Computed values

Crystal, Symmetry, Theory, Remark, Result
tetragonal intermetallic HfZrMoCu, No. 99, HISS, -, unit cell volume (Z = 1) 72.25 Å³
monoclinic Ca2Sn2SiGeO10, No. 5, rigid-ion Morse (force field), -, conventional cell volume 411.4 Å³; number of formula units Z 2
triclinic AlGaTe5 (aluminum gallium telluride), No. 1, rVV10, doubtful: it relaxed to a cell whose proportions differ from the given one's by over 8%, cell volume V (Z = 1) 231.7 Å³; volume per atom 33.10 Å³
Pt3AgO, P2/m, r²SCAN, -, unit cell volume 1175 Å³; number of formula units Z 16
hexagonal LiZnC12 (lithium zinc carbide), No. 191, PBE, doubtful: it relaxed to a cell whose proportions differ from the given one's by over 8%, unit-cell volume (Z = 1) 181.6 Å³; volume per atom 12.97 Å³
monoclinic TaV3Si3Ge, No. 6, PBEsol, -, cell volume V 111.0 Å³; number of formula units Z 1
rhombohedral intermetallic La2Ni5Zn2, No. 166, r²SCAN, -, "unit-cell volume (hexagonal axes, 54 atoms) 842.4 Å³"
triclinic intermetallic TaCoIrAl5, No. 1, MACE-MPA-0 (machine-learned potential), doubtful: it relaxed to a cell whose proportions differ from the given one's by over 8%, unit cell volume 347.4 Å³; number of formula units Z 3; volume per atom 14.48 Å³
trigonal ordered Sr0.5Ca0.5CuP, No. 164, PET-MAD-S 1.6 (machine-learned potential), -, unit cell volume (6 atoms) 116.8 Å³
orthorhombic Fe2WO6 (iron tungsten oxide), No. 58, r2SCAN+U, -, unit cell volume (Z = 2) 204.1 Å³; volume per atom 11.34 Å³
WTcO6, P4/mmm, PBEsol, -, volume of the conventional unit cell 106.9 Å³; number of atoms in the cell 8
hexagonal BaPd3H6 (barium palladium hydride), No. 191, r²SCAN, -, unit cell volume (10 atoms) 132.7 Å³; volume per atom 13.27 Å³
rhombohedral ordered Cd0.8Zn0.2S0.2Te0.8, No. 160, HSE06, -, unit-cell volume (hexagonal axes) 959.2 Å³; number of atoms in the cell 30
orthorhombic Mg3CaO4 (magnesium calcium oxide), No. 47, r2SCAN-L, -, unit cell volume 83.69 Å³; number of atoms in the cell 8
orthorhombic Cs2Pt3Ge3 (cesium platinum germanide), No. 63, r²SCAN, -, cell volume 871.7 Å³; number of formula units Z 4; volume per atom 27.24 Å³
tetragonal ReAlSi (rhenium aluminum silicide), No. 129, PBEsol, -, unit cell volume (6 atoms) 81.05 Å³
orthorhombic Ag2CdSiS2Te2, No. 42, HSE06, -, unit cell volume (Z = 4) 861.0 Å³
tetragonal WOCl3, No. 136, r2SCAN+rVV10, -, unit-cell volume (20 atoms) 432.2 Å³
B16As8P7N, I-4, r2SCANh, -, unit cell volume (Z = 2) 776.3 Å³
hexagonal ZnS (zinc sulfide), No. 186, PET-OMAD-S (machine-learned potential), -, volume of the conventional unit cell (Z = 16) 615.1 Å³; volume per atom 19.22 Å³
Be2SnSiN4, Aem2, LDA, -, conventional cell volume (32 atoms) 300.7 Å³
monoclinic ordered Sn0.5Ge0.5, No. 4, HSE06, -, unit-cell volume 307.9 Å³; number of atoms in the cell 12; volume per atom 25.66 Å³
hexagonal intermetallic Nb4Pd3, No. 191, PBEsol, -, unit cell volume 114.2 Å³; number of formula units Z 1
MnTe2, Fd-3m, rev-vdW-DF2, -, conventional cell volume 1228 Å³; number of atoms in the cell 48
Ni2BeSi, Fm-3m, PBE, -, cell volume V 161.3 Å³; number of formula units Z 4
rhombohedral CdO (cadmium oxide), No. 160, HSE06, -, "unit cell volume (hexagonal axes, Z = 9) 293.9 Å³; volume per atom 16.33 Å³"
orthorhombic PrMn2SiGe, No. 63, PET-OMat-S (machine-learned potential), -, cell volume V (20 atoms) 344.0 Å³
Pb2MgWO6, Fm-3m, MACE-MPA-0 (machine-learned potential), -, conventional cell volume 528.6 Å³; number of atoms in the cell 40
rhombohedral Zn4Se3S, No. 160, r2SCAN+rVV10, -, unit cell volume (hexagonal axes) 519.1 Å³; number of formula units Z 3
TiMo4, I4/m, r²SCAN, -, unit cell volume 156.1 Å³; number of atoms in the cell 10; volume per atom 15.61 Å³
rhombohedral Cu4SiP, No. 166, optB88-vdW, -, unit-cell volume (hexagonal axes) 254.1 Å³; number of atoms in the cell 18
RuCoPdSi6, Imm2, PBEsol, -, unit cell volume (Z = 2) 256.4 Å³